Computed values

[DFT (r2SCAN)] Ce3Ga (Pm-3m): nearest neighbours (Ce–Ce) = 3.32 Å, nearest neighbours (Ce–Ga) = 3.32 Å
[DFT (r2SCAN)] Sc₂ZrZn₉ (R3̄m, No. 166): nearest neighbours (Zn–Zn) = 2.54 Å, nearest neighbours (Sc–Zn) = 2.94 Å, nearest neighbours (Zr–Zn) = 3.00 Å